1. CdI2-type platinum dioxide: r2SCAN+rVV10 lowest optical vibration at Γ 525 cm⁻¹, highest vibration at Γ, with the longitudinal shift 652 cm⁻¹, least principal static permittivity 3.92
2. ordered Na0.5Li0.5ZnP in P6_3mc: r2SCAN+rVV10 lowest optical vibration at Γ 42 cm⁻¹, highest vibration at Γ, with the longitudinal shift 458 cm⁻¹, mean frequency of the polar vibrations 170 cm⁻¹
3. Ac2CdSe4 in Fd-3m: r2SCAN+rVV10 lowest optical vibration at Γ 15 cm⁻¹, top vibration frequency 193 cm⁻¹
4. AuHPd3 in Pm-3m: PBE lowest optical vibration at Γ 62 cm⁻¹, highest vibration at Γ, without the longitudinal shift 210 cm⁻¹
5. CuKS4Y2 in Cmcm: r2SCAN+rVV10 lowest optical vibration at Γ 43 cm⁻¹, highest vibration at Γ, with the longitudinal shift 347 cm⁻¹, lowest polar vibration 43 cm⁻¹, static birefringence 0.67
6. Bi2LiSr in P4/nmm: r2SCAN lowest optical vibration at Γ -87 cm⁻¹, highest vibration at Γ, without the longitudinal shift 330 cm⁻¹
7. Rb2Te2 in P-62m: r2SCAN+rVV10 lowest optical vibration at Γ 27 cm⁻¹, highest vibration at Γ, with the longitudinal shift 176 cm⁻¹
8. F6Pb2Sn in P2_1/c: r2SCAN+rVV10 lowest optical vibration at Γ 22 cm⁻¹, highest vibration at Γ, with the longitudinal shift 441 cm⁻¹, least principal static permittivity 14.79
9. lithium zinc bromide in Pmn2_1: r2SCAN+rVV10 lowest optical vibration at Γ 37 cm⁻¹, highest vibration at Γ, with the longitudinal shift 371 cm⁻¹, mean frequency of the polar vibrations 183 cm⁻¹
10. bismuth oxyiodate in P2_1/c: r2SCAN+rVV10 lowest optical vibration at Γ 50 cm⁻¹, highest vibration at Γ, with the longitudinal shift 786 cm⁻¹, least principal static permittivity 18.42
11. LuCl3 in Fm-3m: r2SCAN+rVV10 lowest optical vibration at Γ -98 cm⁻¹, highest vibration at Γ, with the longitudinal shift 278 cm⁻¹
12. I2La2O4Si in P2_1/c: r2SCAN+D4 lowest optical vibration at Γ 10 cm⁻¹, highest vibration at Γ, with the longitudinal shift 1016 cm⁻¹, least principal static permittivity 6.59
13. BaAg2Sb2 in I4/mmm: r2SCAN+rVV10 lowest optical vibration at Γ -56 cm⁻¹, highest vibration at Γ, without the longitudinal shift 157 cm⁻¹
14. Ba4OSb2 in I4mm: r2SCAN+rVV10 lowest optical vibration at Γ 52 cm⁻¹, highest vibration at Γ, with the longitudinal shift 260 cm⁻¹, mean frequency of the polar vibrations 86 cm⁻¹
15. CsScTe2 in P63/mmc: r2SCAN+rVV10 lowest optical vibration at Γ 33 cm⁻¹, highest vibration at Γ, with the longitudinal shift 248 cm⁻¹
16. GeNaO5Ta in C2/c: r2SCAN+rVV10 lowest optical vibration at Γ 62 cm⁻¹, highest vibration at Γ, with the longitudinal shift 962 cm⁻¹
17. trirutile-type lithium hexafluorotitanate: r2SCAN+rVV10 lowest optical vibration at Γ 63 cm⁻¹, highest vibration at Γ, with the longitudinal shift 724 cm⁻¹
18. GdH6Ir in F-43m: HSE06 lowest optical vibration at Γ 132 cm⁻¹, highest vibration at Γ, without the longitudinal shift 2106 cm⁻¹, frequency of H in step with its own copies 1305 cm⁻¹
19. Al3LiTi2 in Cmmm: PBEsol lowest optical vibration at Γ 190 cm⁻¹, highest vibration at Γ, without the longitudinal shift 451 cm⁻¹, root-mean-square frequency of the vibrations 284 cm⁻¹
20. LaS3Sc in Pnma: r2SCAN+rVV10 lowest optical vibration at Γ 58 cm⁻¹, highest vibration at Γ, with the longitudinal shift 397 cm⁻¹, lowest polar vibration 84 cm⁻¹, static birefringence 0.19
21. Na3YF6 in Fm-3m: r2SCAN+rVV10 lowest optical vibration at Γ -143 cm⁻¹, highest vibration at Γ, with the longitudinal shift 559 cm⁻¹
22. AgI2Tl in I4/mcm: r2SCAN+rVV10 lowest optical vibration at Γ 23 cm⁻¹, highest vibration at Γ, with the longitudinal shift 133 cm⁻¹
23. zinc cyanamide in I-4m2: r2SCAN+D4 lowest optical vibration at Γ 175 cm⁻¹, highest vibration at Γ, with the longitudinal shift 2272 cm⁻¹
24. AsO4Sb in P2_1/m: r2SCAN+D4 lowest optical vibration at Γ 40 cm⁻¹, highest vibration at Γ, with the longitudinal shift 946 cm⁻¹, least principal static permittivity 6.04